Computed values

CaPt$_{3}$Ge (P4mm)
functional: r2SCAN meta-GGA
resistivity × MFP, worst axis: 23.3 ×10⁻¹⁶ Ω m²

Nb4ZnGe (P4/mcc)
functional: r2SCAN meta-GGA
resistivity × MFP, worst axis: 20.2 ×10⁻¹⁶ Ω m²

W$_{2}$B (I4/mcm)
functional: r2SCAN meta-GGA
resistivity × MFP, worst axis: 9.08 ×10⁻¹⁶ Ω m²

MnGaSn (I4/mmm)
functional: r2SCAN meta-GGA
resistivity × MFP, worst axis: 14.5 ×10⁻¹⁶ Ω m²